DFT results

LuGaO3 (P63cm), temp. 600 K / DFT-r2SCAN / lattice thermal conductivity along the a axis within a single 100 nm grain 4.2 W/(m K) / κL ∥ b (within one 100 nm grain) 4.2 W/(m K) / grain-interior phonon thermal conductivity parallel to c at 100 nm grain size 4.5 W/(m K)
Ti2WAu (P4/mmm) / DFT-r2SCAN / real part of the dielectric function at 633 nm 5.4 / imaginary part of the dielectric function at 633 nm 29
MgV2O6 (C2/c), electrons / r2SCAN+SOC (remark: The electrons are so heavy that they may hop rather than move in bands, which the calculation assumes) / (PF/τ)_max (300 K) 14 ×10¹⁰ W/(m K² s) / (PF/τ)_max (600 K) 17 ×10¹⁰ W/(m K² s) / (PF/τ)_max (900 K) 18 ×10¹⁰ W/(m K² s)
MnPd4PtP (P4/mmm) / DFT-r2SCAN / d(log moment)/d(log volume) 0.20 / bulk modulus of elasticity 182 GPa
C2H8ClNOSi (P-1) / HSE06+D3(BJ) / ΔHf -0.34 eV per atom
LaMnAl11 (C2/m) / DFT-r2SCAN / La 5d partial density of states at the Fermi level per eV per La atom 0.62 / La 4f partial density of states at the Fermi level per eV per La atom 0.14 / Mn 3d partial density of states at the Fermi level per eV per Mn atom 0.83 / Al 3p partial density of states at the Fermi level per eV per Al atom 0.22
AgMg2AlTe4 (I-42m) / r2SCAN+rVV10 / slope of Eg versus pressure 89.9 meV/GPa / calculated band gap volume deformation potential -3.90 eV / calculated rate of change of the minimum vertical gap with the natural logarithm of volume -3.90 eV / bulk modulus of elasticity 43.4 GPa
Co7Si18 (R-3m) / DFT-r2SCAN / net magnetic moment μ 0.00 Bohr magnetons per atom
IrSb2(010) (P21/c), t_film = 6.6 Å / MACE-MPA-0+D3(BJ) (machine-learned potential) / surface energy σ 1.42 J m⁻²
Sc3MoN4 (P2/c) / DFT-r2SCAN / energy above the convex hull 0.0 meV atom⁻¹ / E_coh 6.39 eV per atom / density 5.46 g/cm^3
BaCa2I6 (R-3m), constrained to the BaPb2I6 lattice / rVV10 / softest optical mode frequency at q = 0 (negative if unstable) 15.14 cm⁻¹
GeTeSe (C2/m) / r2SCAN+rVV10 / cell volume per atom 32.3 Å³/atom